When SrMo3O14P2 (P21/m, monoclinic) is calculated with r²SCAN+U, the 46 component of the elastic stiffness tensor in Voigt notation is -10.0 GPa.
When phi-AgIn2 (I4/mcm) is calculated with r2SCAN, the 11 component of the elastic stiffness tensor in Voigt notation is 85.4 GPa, the 12 component of the elastic stiffness tensor in Voigt notation is 52.7 GPa, the 13 component of the elastic stiffness tensor in Voigt notation is 46.1 GPa, the 33 component of the elastic stiffness tensor in Voigt notation is 86.0 GPa, the 44 component of the elastic stiffness tensor in Voigt notation is 11.6 GPa and the 66 component of the elastic stiffness tensor in Voigt notation is 18.2 GPa.